With r²SCAN, we obtain for Ta5VMo4 (space group P4/mmm, No. 123) (remark: metallic, and in good metals electrons carry most of the heat) a Pugh's ratio B/G of 2.95, a longitudinal sound velocity vL of 4.76 km s⁻¹, a transverse elastic wave velocity vt of 2.30 km s⁻¹, a Debye sound velocity vD of 2.59 km s⁻¹, a TD of 302 K and a κ_min of 0.80 W m⁻¹ K⁻¹. Calculations on ZrCr2Al5 (space group I4/mmm, No. 139) with r²SCAN yield a modulus of elasticity in shear of 81.5 GPa, an elastic modulus of 195 GPa, a Poisson ratio (ν) of 0.20, a ρ_calc of 4.32 g/cm^3, a bulk modulus of 107 GPa and a universal anisotropy factor AU of 0.58. Calculations on Nb5VAl2 (space group I4/mmm, No. 139) with PBEsol yield an average DOS within approximately ±0.4 eV of the Fermi level of 0.743 states/eV per atom, a VRH shear modulus G of 56.47 GPa, an E_VRH of 152.2 GPa, a maximum zone-centre phonon frequency ω_max of the modelled cell of 324.1 cm⁻¹, a mixing enthalpy with respect to P4/mmm V3Al and P4/mmm Nb3Al of 32.63 meV atom⁻¹ and a Poisson's ratio (Voigt–Reuss–Hill average) of 0.348. Calculations on Cd3Hg2ZnSe6 (space group P3m1, No. 156) with Stillinger-Weber (force field) yield an elastic tensor component C44 of 22.14 GPa, a Poisson's ratio (Voigt–Reuss–Hill average) of 0.297, an aggregate compressional wave velocity VP of 3.695 km s⁻¹, a shear sound speed (polycrystalline) of 1.987 km s⁻¹ and a Debye temperature from elastic constants of 220.4 K. Calculations on AgCd2InS4 (space group Cm, No. 8) with r2SCAN+rVV10 yield a shortest In–S bond length of 2.42 Å, a shortest Cd–S bond length of 2.48 Å and a shortest Ag–S bond length of 2.51 Å. Calculations on Sc4PdZn2Al (space group R-3m, No. 166) with r²SCAN yield a bandwidth of hyperbolic dispersion of 0.00 eV and an average interband ε₂ between 800 and 2500 nm of 27. Calculations on the (0001) surface of CsScW2O8 (space group P-3m1) with r²SCAN (remark: on (0001), next to O and W) yield a r2SCAN dissociative adsorption energy of H2 (adjacent fragments) of 1.16 eV. With r²SCAN, we obtain for Sc4AsSe2S (space group P2/m, No. 10) a single-crystal elastic constant C46 of 23.2 GPa. With PBEsol, we obtain for PbCd6S7 (space group R3m, No. 160) (remark: doubtful) a hole effective mass mh* harmonically averaged over directions of 0.481 m_e. With r²SCAN, we obtain for CuGeSiP3 (space group Cm) a rate of change of the top mode's frequency with pressure of 6.2 cm-1/GPa, a mode Grüneisen parameter of the highest-frequency phonon of 1.21, a γ_min for phonon modes with ω ≥ 50 cm-1 of -1.6 and a K0 of 98 GPa. Calculations on Lu2SSe2 (space group Immm, No. 71) (uniaxial strain ε = -2% along [001]) with mTASK yield a hole effective mass mh* harmonically averaged over directions of 0.439 m_e. Calculations on AuZn (space group P2/m, No. 10) with r²SCAN yield a N(EF) of 0.22 per eV per atom.